## scandium zirconium germanide ScZrGe [No. 62]
r²SCAN results
density: 5.75 g/cm3
energy relative to the most stable decomposition products: 55 meV per atom
atomisation energy per atom: 5.29 eV atom⁻¹
density of states at the Fermi level: 0.67 per eV per atom